First-principles data

With SevenNet-l3i5 (machine-learned potential), we obtain for HfSiO4 [Cmmm] a unit cell volume of 124.1 Å³ and a number of formula units Z of 2.
Calculations on Sc2GeO [P63/mmc] with MACE-MPA-0 (machine-learned potential) yield a volume of the conventional unit cell of 123.7 Å³ and a number of formula units Z of 2.
With PBEsol, we obtain for PdCu2Sn [P-6m2] a unit-cell volume (4 atoms) of 65.68 Å³.
With SevenNet-l3i5 (machine-learned potential), we obtain for AlV6As [Pm-3] a volume of the unit cell (Z = 1) of 109.6 Å³.
Calculations on SnO2 [Pbca] with PBEsol yield a unit cell volume of 305.6 Å³ and a number of formula units Z of 8.
With CHGNet 0.3.0 (machine-learned potential), we obtain for wurtzite ZnSe a unit-cell volume (4 atoms) of 94.88 Å³.
With r2SCAN, we obtain for Gd3Sn [Pm-3m] a conventional cell volume (Z = 1) of 116.6 Å³ and a volume per atom of 29.15 Å³.
With PET-OMat-S (machine-learned potential), we obtain for Sn2MgPb2S5 [R-3m] a volume of the conventional unit cell (hexagonal axes) of 731.0 Å³ and a number of formula units Z of 3.
Calculations on Co4Mn2SiAs [P4/mmm] with r2SCAN yield a volume of the conventional unit cell (Z = 1) of 90.32 Å³.
Calculations on V7FeSr16O32 [P4/mmm] with r2SCAN+U yield a cell volume V (Z = 1) of 742.6 Å³.
Calculations on Pd3PtGe2Si2 [Pm] with PBEsol yield a unit cell volume (Z = 1) of 122.6 Å³.
Calculations on SnIr2GeSe8 [P-1] with r2SCAN+D3(BJ) yield a unit cell volume of 268.8 Å³, a number of atoms in the cell of 12 and a volume per atom of 22.40 Å³.
With r2SCAN, we obtain for HgP2 [Cm] a volume of the conventional unit cell (6 atoms) of 142.6 Å³.
Calculations on Rb2SrC2O6 [R-3m] with r2SCAN yield a volume of the conventional unit cell (hexagonal axes) of 522.4 Å³ and a number of formula units Z of 3.
Calculations on Sc3MgN [Pm-3m] with PBEsol yield a cell volume V of 89.57 Å³ and a number of formula units Z of 1.
Calculations on NaRb2N [C2] with PBEsol yield a volume of the conventional unit cell of 233.7 Å³ and a number of formula units Z of 2.
With r2SCAN+rVV10, we obtain for MoLaO4 [C2/c] a cell volume of 326.4 Å³, a number of formula units Z of 4 and a volume per atom of 13.60 Å³.
Calculations on NiW2Si [P4/mmm] with r2SCAN yield a unit-cell volume (Z = 1) of 54.80 Å³.
Calculations on BiGaO4 [Cmmm] with r2SCAN yield a cell volume V of 141.0 Å³, a number of formula units Z of 2 and a volume per atom of 11.75 Å³.
Calculations on LiScO2 [P41212] with rigid-ion Morse (force field) yield a volume of the unit cell (Z = 4) of 216.1 Å³.
Calculations on fcc La with LDA yield a unit cell volume (4 atoms) of 128.6 Å³.
Calculations on Co3NiFe4 [Im-3m] with MACE-MPA-0 (machine-learned potential) yield a conventional cell volume of 186.7 Å³, a number of atoms in the cell of 16 and a volume per atom of 11.67 Å³.
Calculations on V2KS2O [P4/mmm] with PET-OMat-S (machine-learned potential) yield a volume of the unit cell of 114.9 Å³, a number of formula units Z of 1 and a volume per atom of 19.15 Å³.
With r2SCAN, we obtain for NpOS [P4/nmm] a cell volume of 98.16 Å³, a number of formula units Z of 2 and a volume per atom of 16.36 Å³.